Calculated properties

## Sr4Mg3Al (P4/mmm)
DFT (r2SCAN) results
spectral width of the indefinite-permittivity range: 0.00 eV
mean ε2 over 800–2500 nm (interband only, no Drude term): 21

## Ca1 Ni5 Sc4 (P4/mmm, tetragonal)
DFT (r2SCAN) results
spectral width of the indefinite-permittivity range: 0.00 eV
mean ε2 over 800–2500 nm (interband only, no Drude term): 25

## Nb1 Ni12 Si3 (P4/mmm, tetragonal)
DFT (r2SCAN) results
spectral width of the indefinite-permittivity range: 0.00 eV
mean ε2 over 800–2500 nm (interband only, no Drude term): 52

## Ba4Ag2Zn (I4/mmm)
DFT (r2SCAN) results
spectral width of the indefinite-permittivity range: 0.00 eV
mean ε2 over 800–2500 nm (interband only, no Drude term): 21